formula, symmetry, theory, result
trigonal Ta5VC3, P3m1, GGA-PBEsol, unit-cell volume (9 atoms) 118.4 Å³
tetragonal niobium(III) nitride, I41md, PET-MAD-S 1.6 (machine-learned potential), unit-cell volume 87.31 Å³; number of formula units Z 4; volume per atom 10.91 Å³
TiNbSe4, R3m, r2SCAN+rVV10, unit-cell volume (hexagonal axes) 400.0 Å³; number of atoms in the cell 18; volume per atom 22.22 Å³
monoclinic Fe4(PO4)3, C2/c, r2SCAN+U, unit-cell volume (Z = 4) 902.1 Å³
CoIr3, P4/mmm, r²SCAN, unit-cell volume (4 atoms) 54.12 Å³
monoclinic Sr3PdO4, P2/m, r²SCAN, unit-cell volume (Z = 2) 252.6 Å³
rhombohedral Cs2Pd2Ag, R-3m, r2SCAN+rVV10, "unit-cell volume (hexagonal axes, 15 atoms) 602.8 Å³"
rhombohedral TlS3Cl, R3m, TM, "unit-cell volume (hexagonal axes, 15 atoms) 419.9 Å³"